DFT results

Task: estimate the r²SCAN result for rhombohedral GaB₄Sb₃P₂ (R3m).
Answer: conventional cell volume (hexagonal axes) 537.8 Å³ and number of atoms in the cell 30

Q: What does r2SCAN+rVV10 give for triclinic HgICl₂ (P1̄)?
A: The conventional cell volume is 286.4 Å³ and the number of atoms in the cell is 8.